When trigonal BaPtNpO$_6$ (space group P312, no. 149) is calculated with r2SCAN meta-GGA, the E$_{VBM}$ − E$_{VBM}$(opposite spin) is 0.01 eV and the opposite-spin conduction band edge above the CBM is 0.09 eV.
When trigonal HfV$_2$S$_4$Se$_2$ (space group P$\bar{3}$m1, no. 164) is calculated with rVV10, the E$_f$ is -1.07 eV atom⁻¹.
We ran r2SCAN meta-GGA on the (11-20) surface of Sc3MgRh4 (space group R-3m) and found that its electron work function is 4.06 eV.
We ran HSE06 hybrid DFT on LaPoF (space group P63/mmc) and found that its theoretical E$_g$ is 1.29 eV.
We ran DFT (PBEsol) on cubic KSbF$_6$ (potassium hexafluoroantimonate(V)) (space group Fm$\bar{3}$m, no. 225) (remark: without LO-TO splitting) and found that its maximum zone-center phonon frequency (no LO-TO splitting) is 642 1/cm.
When TaSi$_2$(10$\bar{1}$1) covered by Ir(111) is calculated with r2SCAN+rVV10, the equilibrium interfacial distance d$_0$ is 1.70 Å.
When La2NiScS5 (space group Cmc21) is calculated with r2SCAN meta-GGA, the EFG tensor eigenvalue V$_{zz}$ for Ni is 15.0 ×10²¹ V/m², the EFG asymmetry parameter η at the Ni site is 0.31, the unsigned quadrupole coupling constant (QCC) of Ni is 58.9 MHz, the highest zero-field quadrupole resonance frequency of the Ni nuclei is 29.9 MHz, the EFG tensor eigenvalue V$_{zz}$ for Sc is -2.54 ×10²¹ V/m² and the EFG asymmetry parameter η at the Sc site is 0.74.
When monoclinic NbNiPt (space group C2/c, no. 15) is calculated with N12, the density of states N(E) averaged over approximately E$_F$ ± 0.4 eV is 0.700 states/eV per atom and the E$_{mix}$ (ref. NbPt$_2$ and NbNi$_2$, both Immm) is -16.11 meV/atom.
When tetragonal Mo$_5$Ge$_3$(101)/tetragonal Sr$_3$SiO$_5$(110) is calculated with r2SCAN+rVV10 with HSE06 band edges (remark: this method failed a lab check: a barrier's change between two metals on one substrate), the electron injection barrier is 3.28 eV and the hole injection barrier is 2.33 eV.
We ran HSE06 hybrid DFT on orthorhombic Zr$_3$TiSe$_8$ (space group Imm2, no. 44) and found that its volume is 25.5 Å3/atom.
We ran r2SCAN meta-GGA on V2NiAu (space group P4/mmm) and found that its E$_f$ is -0.11 eV atom⁻¹.
When rhombohedral Lu$_6$WO$_{12}$ (space group R$\bar{3}$, no. 148) is calculated with r2SCAN meta-GGA, the shear modulus μ is 75 GPa and the tensile modulus is 196 GPa.
We ran r2SCAN+rVV10 on MnGeAsO (space group P4/nmm) and found that its C$_{abs}$/V of a small sphere in water (400–700 nm) is 12 μm²/μm³ and its C$_{abs}$/V of a small sphere in water (700–1350 nm) is 9.8 μm²/μm³.
When Ba(XeF2)5(AsF6)2 (space group Fmmm) is calculated with HSE06 hybrid DFT, the theoretical E$_g$^dir is 4.80 eV, the theoretical band gap with SOC is 4.51 eV and the theoretical smallest same-k valence-to-conduction gap with SOC is 4.66 eV.
When orthorhombic TlCuSn$_2$S$_4$ (space group Cmcm, no. 63) is calculated with r2SCAN meta-GGA, the CIELAB lightness is 59, the CIELAB a* is 2, the colour coordinate b* is -9 and the C*$_{ab}$ is 9.
We ran PBEsol + spin-orbit coupling on tetragonal Hf$_2$Si (dihafnium silicide) (space group I4/mcm, no. 140) and found that its plasma frequency is 3.5 eV, its rms electron speed at E$_F$ is 0.44 ×10⁶ m/s, its N(E$_F$) for both spins is 0.44 per eV per atom, its electron-phonon interaction constant λ$_{el}$-ph is 0.24, its transport e-ph coupling strength (λ$_{tr}$) is 0.27 and its phonon energy at which the cumulative transport electron-phonon coupling reaches half its total is 15 meV.